First-principles data

Ti₆In₂O (C2/m)
functional: r2SCAN+DMFT at 600 K with a fixed double counting
percentage of magnetic-ion-derived states at the poorer edge of the DMFT gap E_g, reported as 0 if E_g is zero or set by a wide band: 0.00 %

Zr₄MnRuO (F4̄3m), double counting: fixed, bands: r2scan, kelvin: 600
functional: r2SCAN+DMFT at 600 K with a fixed double counting
percentage of magnetic-ion-derived states at the poorer edge of the DMFT gap E_g, reported as 0 if E_g is zero or set by a wide band: 0.00 %

manganese monogermanide (MnGe) (P6₃/mmc)
functional: r2SCAN+DMFT at 600 K with a fixed double counting
percentage of magnetic-ion-derived states at the poorer edge of the DMFT gap E_g, reported as 0 if E_g is zero or set by a wide band: 0.00 %

C14 Laves phase NbFe₂
functional: PBEsol+DMFT at 600 K with a fixed double counting
percentage of magnetic-ion-derived states at the poorer edge of the DMFT gap E_g, reported as 0 if E_g is zero or set by a wide band: 0.00 %

YNiO3 (Pnma), double counting: following, bands: r2scan, kelvin: 600
functional: r2SCAN+DMFT at 600 K
percentage of magnetic-ion-derived states at the poorer edge of the DMFT gap E_g, reported as 0 if E_g is zero or set by a wide band: 9 %

Ba₃MnN₃ (P6₃/m)
functional: PBEsol+DMFT at 600 K
percentage of magnetic-ion-derived states at the poorer edge of the DMFT gap E_g, reported as 0 if E_g is zero or set by a wide band: 0.00 %

Fe₁₁Co₂Rh₃ (Pm3̄m), double counting: fixed, bands: r2scan, kelvin: 600
functional: r2SCAN+DMFT at 600 K with a fixed double counting
percentage of magnetic-ion-derived states at the poorer edge of the DMFT gap E_g, reported as 0 if E_g is zero or set by a wide band: 0.00 %
DMFT lasting moment m averaged over the Fe sites: 2.24 Bohr magnetons

Pd₁₃Te₃ (Fd3̄m)
functional: r2SCAN+DMFT at 600 K with a fixed double counting
percentage of magnetic-ion-derived states at the poorer edge of the DMFT gap E_g, reported as 0 if E_g is zero or set by a wide band: 0.00 %

V₄Pd (I4/m), double counting: fixed, bands: pbesol, kelvin: 600
functional: PBEsol+DMFT at 600 K with a fixed double counting
percentage of magnetic-ion-derived states at the poorer edge of the DMFT gap E_g, reported as 0 if E_g is zero or set by a wide band: 0.00 %

Ni₂Pd₆B (Fm3̄m), double counting: fixed, bands: pbesol, kelvin: 600
functional: PBEsol+DMFT at 600 K with a fixed double counting
percentage of magnetic-ion-derived states at the poorer edge of the DMFT gap E_g, reported as 0 if E_g is zero or set by a wide band: 0.00 %

Th₄FeCoC₄H₂ (Pmmm), double counting: fixed, bands: r2scan, kelvin: 600
functional: r2SCAN+DMFT at 600 K with a fixed double counting
percentage of magnetic-ion-derived states at the poorer edge of the DMFT gap E_g, reported as 0 if E_g is zero or set by a wide band: 0.00 %

Ca₂La₇Ni₃N₉ (C2/m), double counting: fixed, bands: pbesol, kelvin: 600
functional: PBEsol+DMFT at 600 K with a fixed double counting
percentage of magnetic-ion-derived states at the poorer edge of the DMFT gap E_g, reported as 0 if E_g is zero or set by a wide band: 0.00 %

nickel pyrovanadate (Ni₂V₂O₇) (P2₁/c)
functional: r2SCAN+DMFT at 600 K
percentage of magnetic-ion-derived states at the poorer edge of the DMFT gap E_g, reported as 0 if E_g is zero or set by a wide band: 4 %

KBaMn₄P₄ (Cmmm)
functional: r2SCAN+DMFT at 600 K with a fixed double counting
percentage of magnetic-ion-derived states at the poorer edge of the DMFT gap E_g, reported as 0 if E_g is zero or set by a wide band: 0.00 %

rutile NbO2 (P42/mnm)
functional: PBEsol+DMFT at 600 K
percentage of magnetic-ion-derived states at the poorer edge of the DMFT gap E_g, reported as 0 if E_g is zero or set by a wide band: 0.00 %

ThMg₂CrC₂N₂ (P6₃/mmc), double counting: fixed, bands: r2scan, kelvin: 600
functional: r2SCAN+DMFT at 600 K with a fixed double counting
percentage of magnetic-ion-derived states at the poorer edge of the DMFT gap E_g, reported as 0 if E_g is zero or set by a wide band: 0.00 %

MnNi₃Ge₂ (P6₃/mmc)
functional: r2SCAN+DMFT at 600 K with a fixed double counting
percentage of magnetic-ion-derived states at the poorer edge of the DMFT gap E_g, reported as 0 if E_g is zero or set by a wide band: 0.00 %

Y₂NbPd₉ (P4/mmm)
functional: r2SCAN+DMFT at 600 K with a fixed double counting
percentage of magnetic-ion-derived states at the poorer edge of the DMFT gap E_g, reported as 0 if E_g is zero or set by a wide band: 0.00 %

Ca₃LaCo₄N₄ (P4̄2m), double counting: following, bands: r2scan, kelvin: 600
functional: r2SCAN+DMFT at 600 K
percentage of magnetic-ion-derived states at the poorer edge of the DMFT gap E_g, reported as 0 if E_g is zero or set by a wide band: 0.00 %

NiPd2Cu (P4/mmm), double counting: fixed, bands: pbesol, kelvin: 600
functional: PBEsol+DMFT at 600 K with a fixed double counting
percentage of magnetic-ion-derived states at the poorer edge of the DMFT gap E_g, reported as 0 if E_g is zero or set by a wide band: 0.00 %

Fe₃Rh (Fm3̄m), double counting: fixed, bands: r2scan, kelvin: 600
functional: r2SCAN+DMFT at 600 K with a fixed double counting
percentage of magnetic-ion-derived states at the poorer edge of the DMFT gap E_g, reported as 0 if E_g is zero or set by a wide band: 0.00 %
DMFT lasting moment m averaged over the Fe sites: 2.27 Bohr magnetons

MnVO₄ (Imma)
functional: PBEsol+DMFT at 600 K
percentage of magnetic-ion-derived states at the poorer edge of the DMFT gap E_g, reported as 0 if E_g is zero or set by a wide band: 11 %

V3Ga2C (P4132)
functional: r2SCAN+DMFT at 600 K with a fixed double counting
percentage of magnetic-ion-derived states at the poorer edge of the DMFT gap E_g, reported as 0 if E_g is zero or set by a wide band: 0.00 %

Fe₄CoSiB₂ (I4/mcm), double counting: fixed, bands: r2scan, kelvin: 600
functional: r2SCAN+DMFT at 600 K with a fixed double counting
percentage of magnetic-ion-derived states at the poorer edge of the DMFT gap E_g, reported as 0 if E_g is zero or set by a wide band: 0.00 %

BaFeCoAs2 (I-4m2), double counting: fixed, bands: r2scan, kelvin: 600
functional: r2SCAN+DMFT at 600 K with a fixed double counting
percentage of magnetic-ion-derived states at the poorer edge of the DMFT gap E_g, reported as 0 if E_g is zero or set by a wide band: 0.00 %

MnB4O7 (Cmcm), double counting: following, bands: pbesol, kelvin: 600
functional: PBEsol+DMFT at 600 K
percentage of magnetic-ion-derived states at the poorer edge of the DMFT gap E_g, reported as 0 if E_g is zero or set by a wide band: 67 %

TiCoRuAl (F4̄3m)
functional: PBEsol+DMFT at 600 K with a fixed double counting
percentage of magnetic-ion-derived states at the poorer edge of the DMFT gap E_g, reported as 0 if E_g is zero or set by a wide band: 0.00 %

Fe₃Sn₂Ge₃ (P1̄)
functional: PBEsol+DMFT at 600 K with a fixed double counting
percentage of magnetic-ion-derived states at the poorer edge of the DMFT gap E_g, reported as 0 if E_g is zero or set by a wide band: 0.00 %
DMFT lasting moment m averaged over the Fe sites: 1.39 Bohr magnetons

Y3V4Ni2 (Fddd), u: 4.2, double counting: fixed, bands: pbesol, kelvin: 600
functional: PBEsol+DMFT at 600 K with U = 4.2 eV and a fixed double counting
percentage of magnetic-ion-derived states at the poorer edge of the DMFT gap E_g, reported as 0 if E_g is zero or set by a wide band: 0.00 %

Mn₃Co₂₀B₆ (Fm3̄m)
functional: r2SCAN+DMFT at 600 K with a fixed double counting
percentage of magnetic-ion-derived states at the poorer edge of the DMFT gap E_g, reported as 0 if E_g is zero or set by a wide band: 0.00 %
DMFT lasting moment m averaged over the Mn sites: 3.17 Bohr magnetons

TiFeAs (P6̄2m)
functional: r2SCAN+DMFT at 600 K with a fixed double counting
percentage of magnetic-ion-derived states at the poorer edge of the DMFT gap E_g, reported as 0 if E_g is zero or set by a wide band: 0.00 %
DMFT lasting moment m averaged over the Fe sites: 1.12 Bohr magnetons

ScVN2 (I41/amd), double counting: following, bands: pbesol, kelvin: 600
functional: PBEsol+DMFT at 600 K
percentage of magnetic-ion-derived states at the poorer edge of the DMFT gap E_g, reported as 0 if E_g is zero or set by a wide band: 0.00 %